Q: What does r²SCAN give for the (100) surface of Nb8La3O24 (#12) (top layer O, then O and Nb2O2)?
A: The electron work function is 3.36 eV.

Task: estimate the r²SCAN result for the (001) surface of Al3AuLa (#107) (top layer Au, then 2 Al).
Answer: electron work function 4.66 eV

Task: estimate the r²SCAN result for the (011) surface of In2Au2Mg (#59).
Answer: electron work function 4.22 eV

Q: What does r²SCAN give for the (001) surface of SrMo6Se4S4 (P1) (ending in Sr over Se and Mo)?
A: The electron work function is 2.79 eV.

Q: What does r²SCAN give for the (100) surface of WNb (#129) (film thickness 11.3 Å)?
A: The electron work function is 4.61 eV.

Q: What does r²SCAN give for the (100) surface of Ru2Y2Si2C (#12) (top layer a half layer of C, then Y)?
A: The electron work function is 2.93 eV.

Q: What does r²SCAN give for the (114) surface of D023 MnPd3 (I4/mmm)?
A: The electron work function is 4.76 eV.

Q: What does r²SCAN give for the (010) surface of Al2Cu7MnSi2 (#13)?
A: The electron work function is 4.30 eV.

Q: What does r²SCAN give for a (001) film of ZrMg (≈10-Å-thick layer, film plane {100} in the underlying cubic frame)?
A: The electron work function is 3.69 eV.

Task: estimate the r²SCAN result for the (100) surface of V4N3 (#139).
Answer: electron work function 3.37 eV

Task: estimate the r²SCAN result for the (111) surface of SnCu4Mn (#216) (top layer a half layer of Sn, then Cu).
Answer: electron work function 4.36 eV

Task: estimate the r²SCAN result for the (010) surface of TiTaMo2 (Cmcm) (8.9 Å film).
Answer: electron work function 4.62 eV

Q: What does r²SCAN give for the (110) surface of SrFeN2 (P21/c) (8.8 Å film)?
A: The electron work function is 1.90 eV.

Q: What does r²SCAN give for the (100) surface of α-Ta3Ge (top layer Ta, then Ta and Ge)?
A: The electron work function is 3.73 eV.

Q: What does r²SCAN give for the (103) surface of YMn2Ge2 (I4/mmm) (ending in Mn over Ge)?
A: The electron work function is 3.92 eV.

Task: estimate the r²SCAN result for the (10-11) surface of Al2La2Se (#166) (film thickness 14.9 Å).
Answer: electron work function 2.67 eV